## monoclinic MnCuSrTe3 [P21/m]
MACE-MPA-0 (machine-learned potential) results
conventional cell volume (12 atoms): 337.5 Å³

## tetragonal WGeSi [I4mm]
PBE results
unit cell volume: 87.31 Å³
number of atoms in the cell: 6

## cubic ordered LiZnAs0.25P0.75 [P-43m]
PBE results
volume of the unit cell: 195.3 Å³
number of atoms in the cell: 12

## Ni8Cu [I4/mmm]
PBEsol results
volume of the unit cell (Z = 2): 188.4 Å³

## In4Al2B2Sb3As5 [Pm]
PBEsol results
volume of the conventional unit cell (16 atoms): 407.6 Å³

## monoclinic RuCs4O4 [C2/m]
MACE-MPA-0 (machine-learned potential) results
conventional cell volume (Z = 2): 462.1 Å³

## ZnP2 [R3m]
optPBE-vdW results
cell volume V (hexagonal axes): 152.4 Å³
number of atoms in the cell: 9

## tetragonal NiFeO2 [P4/mmm]
PBE results
unit cell volume: 39.08 Å³
number of formula units Z: 1

## KCNS [Pbcm]
LDA results
unit cell volume: 296.9 Å³
number of atoms in the cell: 16

## rhombohedral ordered Hf0.5Zr0.5C [R-3m]
PET-OMat-S (machine-learned potential) results
cell volume (hexagonal axes): 153.5 Å³
number of atoms in the cell: 12

## Ta3VO8 [C222]
PBE results
remark: doubtful
volume of the conventional unit cell (Z = 2): 281.3 Å³

## K2LiGaAs2 [Pmmn]
r²SCAN+rVV10 results
conventional cell volume (Z = 2): 316.1 Å³